Computed values

We ran HSE06 on ATO-type aluminium orthophosphate(11-20) surface (O-terminated, with AlPO beneath, from the bulk band edges) and found that its surface ionization energy is 9.56 eV.